Q: What does r2SCAN, of the electrons alone, at long wavelengths give for CsCdScSe3 (Cmcm)?
A: The optical anisotropy Δn is 0.458 and the RI is 2.394.

Task: estimate the r2SCAN, of the electrons alone result for IrBrCl₂ (C2/m, monoclinic).
Answer: optical anisotropy Δn 0.434 and RI 2.221